Calculated properties

HSE06 hybrid DFT gives Cd2HgS2Te [Imm2] (-1.5% biaxial strain in the (010) plane) a calculated band gap of 0.84 eV.
HSE06 hybrid DFT predicts that sodium yttrium borohydride [Cmcm] has a calculated band gap of 7.05 eV.